When a neutral Se vacancy (VSe) (site 2 of 2) in ordered In0.25Ga0.75Se0.5S0.5 [P3m1] (32-atom cell) is calculated with PBE+D3(BJ), the mean outward NN displacement Δr around the defect is -0.208 Å and the maximum host-atom displacement Δr_max is 0.216 Å.
When Mn3TaO6 [P1] (transition: Curie) is calculated with r2SCAN+U fit to orders, the Curie–Weiss temperature Θ_CW from exchange parameters fitted to magnetic orderings is -131 K.
When Ta2CN2 [P-4m2] is calculated with DFT (r2SCAN), the total magnetic moment per atom is 0.0 μ_B/atom.
When TiSiC2 [P-4m2] is calculated with PET-OMat-S (machine-learned potential), the lowest ω_opt(Γ) (< 0 if imaginary) is 241.8 1/cm.